First-principles data

We ran r2SCAN with HSE06 band edges on a missing oxygen atom (v_O) in monoclinic titanium niobate (space group Cm, monoclinic) (at (0.54, 0, 0.55) on Wyckoff site 2a, growth optimized to form this defect) (remark: further charges may be stable; By its imaginary polar vibration the perfect crystal would distort at 0 K, and these numbers are for the undistorted form) and found that its formation energy (E_F = E_g/2) is -1.95 eV.
When monoclinic Cs₂NpO₂Br₄ (space group C2/m, monoclinic) is calculated with r2SCAN+rVV10 shifted to the HSE06 gap, the calculated E_onset − E_g is 0.46 eV, the absorption threshold for vertical transitions at α = 10 μm⁻¹ is 3.24 eV, the direct absorption coefficient at 589 nm is 0.00 per μm and the photovoltaic efficiency limit of a 0.5 μm film from direct optical transitions is 3.8 %.
We ran r2SCANh on rhombohedral Li₂BiNbO₆ (space group R3, rhombohedral) and found that its atomic volume is 10.9 Å³ per atom.
When a CsCl-type ruthenium monosilicide(111) slab (space group Pm3̄m, cubic) (top layer half a plane of Ru, then Si) is calculated with r2SCAN, the surface formation energy is 2.13 J/m².
When hexagonal Mg₃Pd₂AgIn₃ (space group P6̄2m, hexagonal) is calculated with r2SCAN, the Pd quadrupolar coupling constant C_Q (absolute value) is 23.6 MHz, the frequency of the uppermost Pd NQR line is 7.07 MHz, the V_zz(Ag) is 4.69 ×10²¹ V/m², the asymmetry parameter of the electric field gradient at Ag is 0.00, the V_zz(In) is 10.5 ×10²¹ V/m² and the asymmetry parameter of the electric field gradient at In is 0.02.
We ran r2SCAN+rVV10 with HSE06 band edges on a ZrSeS/HfS₂ van der Waals heterostructure (remark: this method failed a lab check: barrier for holes) and found that its valence band offset E_v(HfS₂) − E_v(ZrSeS) is -0.626 eV.
We ran r2SCAN on rhombohedral Rb₆AmO₆ (space group R3̄, rhombohedral) and found that its Rb 4p orbital occupancy per atom is 5.9, its band center ε_4p − E_VBM of occupied Rb states is -11.10 eV, its Am 6d orbital occupancy per atom is 1.6, its band center ε_6d − E_VBM of occupied Am states is -2.76 eV, its Am 5f orbital occupancy per atom is 5.7 and its band center ε_5f − E_VBM of occupied Am states is -1.71 eV.
We ran r2SCAN+rVV10 on monoclinic Cr₂USe₆ (space group C2/m, monoclinic) and found that its hull distance is 96 meV per atom, its atomization energy per atom is 4.21 eV/atom, its mass density is 6.33 g/cc and its ΔH_f (incl. SOC) is -0.927 eV/atom.